Ca2NBr (R-3m) by r²SCAN → conventional cell volume (hexagonal axes) 245.5 Å³, number of formula units Z 3
monoclinic Ac8(AsO3)7(AsO4) (Pm) by r²SCAN → conventional cell volume (41 atoms) 623.6 Å³
rhombohedral Hf3ZrSe4H8 (R3m) by r²SCAN → cell volume V (hexagonal axes) 579.0 Å³, number of formula units Z 3
orthorhombic TiCuAg3Al (Amm2) by EAM (force field) → cell volume (Z = 2) 201.6 Å³
rhombohedral Cu6Si (R-3m) by HSEsol → unit cell volume (hexagonal axes, 21 atoms) 243.0 Å³
rhombohedral In3Ga2As5 (R3m) by MACE-MPA-0 (machine-learned potential) → volume of the unit cell (hexagonal axes) 823.0 Å³, number of formula units Z 3
Mg6Ge2Si (Immm) by r²SCAN → volume of the unit cell (Z = 2) 385.4 Å³, volume per atom 21.41 Å³
trigonal Ba2Pt3 (P-3m1) by rMS-RPBEl → cell volume (5 atoms) 173.5 Å³